Computed values

| Compound | Symmetry | Case | Functional | Result | measured |
|---|---|---|---|---|---|
| NbIO6 | #149 | - | r2SCAN+D4 | D_calc 4.41 g/cm³; energy relative to competing phases 189 meV per atom | - |
| Ni3SrO6 | #12 | - | r2SCAN+U | D_calc 4.90 g/cm³; energy relative to competing phases 14 meV per atom | - |
| NbNaS2 | #194 | - | r2SCAN+rVV10 | D_calc 4.23 g/cm³; energy relative to competing phases -79 meV per atom; cohesion energy 4.96 eV per atom | - |
| RuCuLu2O6 | #14 | - | DFT-r2SCAN | D_calc 8.90 g/cm³; cohesion energy 5.99 eV per atom | - |
| B2S3 | #1 | - | DFT-r2SCAN | D_calc 1.77 g/cm³; energy relative to competing phases 25 meV per atom; cohesion energy 4.72 eV per atom | B2S3 (monoclinic, P21/c): density 1.93 g/cm³; B2S3 (phase not stated): cohesive energy 4.4 eV per atom (heats of formation) |
| Zn4Te5 | C2 | - | r2SCAN+rVV10 | D_calc 5.70 g/cm³; energy relative to competing phases 69 meV per atom; cohesion energy 2.54 eV per atom | - |
| Rb2CuVS4 | Fddd | - | r2SCAN+rVV10 | D_calc 3.32 g/cm³; energy relative to competing phases 12 meV per atom; cohesion energy 4.08 eV per atom | - |
| Mo2Zr Laves phase | - | +1.2% biaxial strain in the (001) plane | DFT-PBEsol | D_calc 8.724 g/cm³; average nearest-neighbor distance 2.804 Å; shortest Mo–X distance (X in the first shell) 2.660 Å; maximum distance from Mo to its first-shell neighbors 2.694 Å; εzz (z normal to the (001) plane) -1.416 % | unstrained Mo2Zr (C15 Laves, Fd-3m): density 8605 kg/m³ (polycrystal, theoretical density from lattice constant, XRD) |
| IrScAs | #62 | - | DFT-r2SCAN | D_calc 10.51 g/cm³; cohesion energy 5.73 eV per atom; total DOS at the Fermi energy 0.52 per eV per atom | - |
| K2SiF6 | #166 | - | DFT-r2SCAN | D_calc 2.94 g/cm³; energy relative to competing phases -70 meV per atom; cohesion energy 4.71 eV per atom | K2SiF6 (cubic, Fm-3m): density 2.66 g/cm³ |
| TaInS2 | #187 | - | rev-vdW-DF2 | D_calc 7.13 g/cm³; energy relative to competing phases -21 meV per atom; total DOS at the Fermi energy 0.36 per eV per atom | - |
| LiKP2O6 | #14 | - | r2SCAN+rVV10 | D_calc 2.51 g/cm³; energy relative to competing phases 8 meV per atom; cohesion energy 5.16 eV per atom | - |
| Sc2GaN3 | I4/mmm | - | DFT-r2SCAN | D_calc 5.121 g/cm³; average nearest-neighbor distance 2.149 Å; lattice constant a 3.148 Å; length of lattice vector c 13.20 Å; mean bond length between the Ga site and its 6 nearest neighbours 2.201 Å | - |
| FeCa4O5 | #166 | - | r2SCAN+U | D_calc 3.80 g/cm³; energy relative to competing phases 33 meV per atom | - |
| KLi(OH)2·H2O | #9 | - | r2SCAN+rVV10 | D_calc 2.01 g/cm³; energy relative to competing phases 42 meV per atom; cohesion energy 3.67 eV per atom | - |
| EuCsI3 | #62 | - | r2SCAN+rVV10 | D_calc 4.67 g/cm³; energy relative to competing phases 13 meV per atom; cohesion energy 3.35 eV per atom | - |
| double perovskite CrFeLa2O6 | #148 | - | r2SCAN+U | D_calc 6.68 g/cm³; energy relative to competing phases 10 meV per atom | - |
| NbOCl2 | C2 | - | DFT-r2SCAN | D_calc 3.49 g/cm³; energy relative to competing phases -38 meV per atom; cohesion energy 5.04 eV per atom | - |
| Be2LiKF6 | #86 | - | r2SCAN+rVV10 | D_calc 2.11 g/cm³; cohesion energy 4.95 eV per atom | - |
| L12 Ni3Ge | #221 | - | DFT-r2SCAN | D_calc 9.37 g/cm³; energy relative to competing phases -38 meV per atom; cohesion energy 4.70 eV per atom; total DOS at the Fermi energy 0.53 per eV per atom | - |
| LaCuSnH | P-3m1 | - | DFT-r2SCAN | D_calc 7.01 g/cm³; energy relative to competing phases 29 meV per atom; cohesion energy 3.95 eV per atom; total DOS at the Fermi energy 0.43 per eV per atom | - |
| CoOF | #62 | - | r2SCAN+U | D_calc 4.58 g/cm³ | - |
| KSrBi | P4/nmm | - | DFT-PBE | D_calc 3.97 g/cm³; energy relative to competing phases -4 meV per atom; cohesion energy 2.35 eV per atom | - |
| InAlSi2O6 | Fmm2 | - | DFT-r2SCAN | D_calc 2.81 g/cm³; energy relative to competing phases 46 meV per atom; cohesion energy 5.99 eV per atom | - |